DFT results

According to r2SCAN+rVV10 with HSE06 band edges, Fm-3m HoN(100) on a P4/nmm SnO(001) substrate (remark: 4f levels left out) has a valence band offset Ev(film) − Ev(substrate) of 0.16 eV and a conduction band offset Ec(film) − Ec(substrate) of 0.75 eV.
At the r2SCAN+rVV10 with HSE06 band edges level, P-3m1 SnSe2(0001) on Fm-3m PbTe(100) shows a valence band offset Ev(film) − Ev(substrate) of -1.13 eV.